Computed values

Calculations on N on S's site in BaCu6Ge2S8 in Pbcm (site 4d at 0.42 0.77 0.25) with r2SCAN with HSE06 band edges (remark: further charges may be stable) yield a number of singly occupied orbitals in the 0 charge state of 1 and a number of singly occupied orbitals in the -1 charge state of 0.00. Calculations on the Ni_Mo defect in Mo2S3Se in P3m1, no. 156 (1b site (1/3, 2/3, 0.49)) with r2SCAN+rVV10 with HSE06 band edges yield a number of singly occupied orbitals in the +1 charge state of 1, a number of singly occupied orbitals in the 0 charge state of 2 and a number of singly occupied orbitals in the -1 charge state of 1. Calculations on the Mn_Mg defect in forsterite (magnesium orthosilicate) (4c site (0.22, 0.25, 0.49)) with r2SCAN with HSE06 band edges yield a number of singly occupied orbitals in the +2 charge state of 3, a number of singly occupied orbitals in the +1 charge state of 4 and a number of singly occupied orbitals in the 0 charge state of 5. Calculations on the Ga_i defect in BaGaHSn in P3m1, no. 156 with r2SCAN with HSE06 band edges (remark: further charges may be stable) yield a number of singly occupied orbitals in the +3 charge state of 0.00, a number of singly occupied orbitals in the +2 charge state of 1 and a number of singly occupied orbitals in the +1 charge state of 0.00. Calculations on the Ti_i defect in ilmenite O3SnTi with r2SCAN+rVV10 with HSE06 band edges (remark: further charges may be stable) yield a number of singly occupied orbitals in the +3 charge state of 1, a number of singly occupied orbitals in the +2 charge state of 2 and a number of singly occupied orbitals in the +1 charge state of 3. With r2SCAN+rVV10 with HSE06 band edges, we obtain for interstitial H in α-V2O5 in Pmmn a number of singly occupied orbitals in the +1 charge state of 0.00 and a number of singly occupied orbitals in the 0 charge state of 1. Calculations on Ga vacancy in GaAlSb2 in R3m with r2SCAN+rVV10 with HSE06 band edges yield a number of singly occupied orbitals in the -1 charge state of 0.00, a number of singly occupied orbitals in the -2 charge state of 1 and a number of singly occupied orbitals in the -3 charge state of 0.00. With r2SCAN with HSE06 band edges, we obtain for the N_O defect in celestite (strontium sulfate) (Wyckoff 8d, x = 0.08, y = 0.02, z = 0.81) a number of singly occupied orbitals in the +2 charge state of 1, a number of singly occupied orbitals in the 0 charge state of 1 and a number of singly occupied orbitals in the -1 charge state of 0.00. With r2SCAN+rVV10 with HSE06 band edges, we obtain for the Li_Mg defect in CdMgTe2 in P-4m2, no. 115 (remark: further charges may be stable) a number of singly occupied orbitals in the 0 charge state of 1 and a number of singly occupied orbitals in the -1 charge state of 0.00. With r2SCAN with HSE06 band edges, we obtain for Sb on Sn's site in MgSn2O3 in Pnma (site 4c at 0.36 0.25 0.83) a number of singly occupied orbitals in the +1 charge state of 0.00, a number of singly occupied orbitals in the 0 charge state of 1, a number of singly occupied orbitals in the -1 charge state of 0.00 and a number of singly occupied orbitals in the -3 charge state of 0.00. Calculations on the K_Ba defect in Al4BaO7 in Pmn2_1, no. 31 with r2SCAN with HSE06 band edges (remark: further charges may be stable) yield a number of singly occupied orbitals in the 0 charge state of 1 and a number of singly occupied orbitals in the -1 charge state of 0.00. With r2SCAN with HSE06 band edges, we obtain for the Fe_Cu defect in CdCu2GeS3Te in Cm, no. 8 a number of singly occupied orbitals in the +1 charge state of 4 and a number of singly occupied orbitals in the 0 charge state of 3.